Formula  Symmetry  Case  Method  Remark  Result  experiment
AlCo₂Ge  P4/mmm  -  r²SCAN + spin-orbit coupling  -  spin magnetization μ₀M 0.34 T  -
Cd2Hg2ZnS5  Cm  -  optB88-vdW  -  calculated widest band gap in the vicinity of the Fermi level 0.408 eV; calculated electronic gap between occupied and empty levels 0.408 eV  -
Ce₂LaN₄Y  P2/m  -  HSE  -  calculated band gap E_g 0.00 eV  -
chalcanthite (CuSO₄·5H₂O)  -  -  r²SCAN+rVV10  -  hydrostatic pressure coefficient of the energy gap 15.5 meV/GPa; calculated ∂E_g/∂(ln V) -0.56 eV; calculated volume deformation potential of the minimum direct band gap -0.24 eV; volume dependence of the magnetic moment, ∂ln m/∂ln V 0.02; incompressibility K 36.1 GPa  -
Bi₂OSe₂  P4/nmm  -  HSE06 + spin-orbit coupling  -  Seebeck coefficient S_a of the undoped material at 300 K -253 μV/K; Seebeck coefficient S_a of the undoped material at 600 K -141 μV/K; Seebeck coefficient S_a of the undoped material at 900 K -93 μV/K  -
BiLaS₃  P2₁/m  -  r²SCAN+rVV10  -  sulfur 3p occupation number per atom 4.7; S 3p-band center vs. VBM (occupied states) -2.27 eV  -
Co₈Fe₃Ga₄Mn  R3̄m  -  r²SCAN  -  modulus of rigidity (G) 104 GPa; Young's modulus of elasticity 265 GPa; Poisson ratio (ν) 0.28; ρ 8.85 g/cc; incompressibility K 198 GPa; universal elastic anisotropy index 1.2  -
B₆GaHf₂  P6/mmm  -  HSE  -  lowest zone-center optical phonon frequency (negative if imaginary) 67.34 1/cm  -
FHOZn  Pmn2₁  -  GGA-PBEsol  without LO-TO splitting  highest Γ-point phonon frequency 3255 1/cm  -
R-3m Pt3Te4(0001) on P63mc InN(10-10)  -  -  r²SCAN+rVV10  this method failed a lab check: work of separation  separation work 0.87 J/m2  -
InPd₆Sb₂  P6̄2m  -  r²SCAN  -  V_zz(In) 6.14 ×10²¹ V/m²; electric field gradient asymmetry η at the indium nucleus 0.00; In quadrupolar coupling magnitude 115 MHz; highest ν_NQR(In) 19.1 MHz; V_zz(Sb) 17.6 ×10²¹ V/m²; electric field gradient asymmetry η at the antimony nucleus 0.00  -
C₁₂H₁₂BBrCdN₈  P4/n  -  r²SCAN+rVV10  -  elastic stiffness C11 66.0 GPa; elastic stiffness C12 13.9 GPa; elastic stiffness C13 19.4 GPa; elastic stiffness C33 20.0 GPa; elastic stiffness C44 11.5 GPa; elastic stiffness C66 7.9 GPa  -
AgAlInSe₄  I4̄  -  r²SCAN+rVV10  -  mean Ag Bader volume 22.3 Å³; mean In Bader volume 20.8 Å³; mean Al Bader volume 6.5 Å³; mean Se Bader volume 33.3 Å³  -
zinc-blende ZnS  F-43m  Cu on Zn's site, in the growth that favours it most  r²SCAN with HSE06 band edges  further charges may be stable  formation energy (charge 0, Fermi level at VBM) 0.26 eV; formation energy (charge -1, Fermi level at VBM) 1.76 eV  -
Hf₃Rh₃Zr₂  Immm  -  r²SCAN  -  electronic density of states at the Fermi level N(E_F) 0.57 per eV per atom  -
bismuth arsenate  P2₁/c  -  r²SCAN shifted to the HSE06 gap + spin-orbit coupling  -  n_∞ 2.13; electronic dielectric constant 4.53; real part of the complex refractive index at 589 nm 2.20; long-wavelength Δn 0.056; birefringence value (Δn) at λ = 589 nm 0.059; Abbe number V_d 23  refractive index = 2.2 (rooseveltite, at 589 nm)
GeO₄Pb  I4̄  -  r²SCAN  -  volume per atom 18.7 Å^3/atom  -
IrP₂RuY  I4̄m2  -  r²SCAN  -  unscreened Drude plasma frequency ħω_p 4.51 eV; smallest principal value of unscreened ħω_p 3.88 eV; lowest plasmon energy 20.03 eV; solar absorptance of an opaque sample 47 %; light transmittance τ_v of a 10 nm layer 30 %; bandwidth of hyperbolic dispersion 0.00 eV  -
BaMgS₃Sr  Pnma  T = 300 K  r²SCAN+rVV10  -  median phonon MFP for thermal transport 32 nm; v_median of heat-carrying phonons 2.4 km s⁻¹; median τ_ph (heat carriers) 13 ps  -
4H-SiC  P63mc  As on Si's site next to a vacancy of Si  r²SCAN  As_Si–v_Si(+1) can rearrange into a lower defect; As_Si–v_Si can rearrange into a lower defect; v_Si can rearrange into a lower defect  pair binding energy (As_Si⁺¹ + V_Si⁰ → (As_Si–V_Si)⁺¹, positive means attraction) 0.03 eV  -
MgPd₅Sb  P4/mmm  -  r²SCAN  -  imaginary part of the interband dielectric function at 3 eV 10; imaginary part of the interband dielectric function at 5 eV 5.2  -
Ge₃Ni₄RhY₂  P4̄m2  -  r²SCAN  -  yttrium 4d occupation number per atom 2.1; centre of gravity of the occupied Y 4d states with respect to the Fermi energy -2.75 eV; nickel 3d occupation number per atom 8.9; centre of gravity of the occupied Ni 3d states with respect to the Fermi energy -2.13 eV; rhodium 4d occupation number per atom 8.4; centre of gravity of the occupied Rh 4d states with respect to the Fermi energy -2.67 eV  -
AgDyMg  P6̄2m  -  r²SCAN  -  V_zz(Mg) -0.17 ×10²¹ V/m²; electric field gradient asymmetry η at the magnesium nucleus 0.01; Mg quadrupolar coupling magnitude 0.813 MHz; highest ν_NQR(Mg) 0.244 MHz  -
Na₂O₂Pt  Immm  p-type carriers  HSE06 + spin-orbit coupling  -  thermoelectric power at 900 K and a carrier density of 1e+18 cm⁻³ 871 μV/K; thermoelectric power at 900 K and a carrier density of 1e+19 cm⁻³ 673 μV/K; thermoelectric power at 900 K and a carrier density of 1e+20 cm⁻³ 474 μV/K; thermoelectric power at 900 K and a carrier density of 1e+21 cm⁻³ 276 μV/K  -
tetragonal zircon BVO  -  (001) plane strained biaxially by +2.25%, remaining dimensions unchanged  HSE  -  lowest zone-center optical phonon frequency (negative if imaginary) -66.20 1/cm  -
magnesium selenide  P6₃/mmc  temperature: 300  Boltzmann equation in PET-MAD, on a structure that the potential relaxed and DFT didn't  -  κ_C/(κ_P + κ_C) at 300 K (phonon BTE, ML potential) 2.90 %; four-phonon scattering fraction for heat-carrying phonons at 300 K (BTE, MLIP) 8.6 %; Λ at κ_cum/κ_L = 0.5 (MLP-based phonon BTE, 300 K) 12.9 nm; phonon thermal conductivity along a at 300 K from the BTE with MLIP force constants 4.85 W/(m·K); lattice thermal conductivity along the b axis at 300 K from the Boltzmann transport equation with a machine-learning potential 4.85 W/(m·K); MLIP-based BTE lattice thermal conductivity along c at 300 K 6.75 W/(m·K)  -
C₄Si₃  Pbam  -  r²SCAN+rVV10  -  minimum plasma energy over polarizations 0.03 eV; median-to-maximum ratio of the plasma frequencies along the three principal axes 0.51; solar absorption efficiency of a flat surface 78 %; daylight transmittance at a film thickness of 10 nm 88 %; −Re(ε)/Im(ε) at a wavelength of 1064 nm 0.00; reflectance at 1064 nm 32 %  -
AlCo₃Sc₂  R3̄m  Cd_Al center, 1 of 4 replaced  v2-sregTM  doubtful: the cells may be in different spin or electronic states, so their differences needn't come from the stated change  density of states N(E) averaged over approximately E_F ± 0.4 eV 0.957 states/eV per atom  -
CFeY  P4₂/mmc  (103) slab  r²SCAN  -  surface energy per unit area 1.74 J/m2  -
Ag₂CrF₆  P1̄  -  r²SCAN+U  -  mean Ag Bader volume 18.0 Å³; mean Cr Bader volume 6.6 Å³; mean F Bader volume 13.1 Å³  -
BaTe  Pm-3m  -  MS2  -  calculated band gap E_g 1.02 eV  -
Li₃CmAs₂  P3̄m1  -  r²SCAN  -  volume per atom 18.0 Å^3/atom  -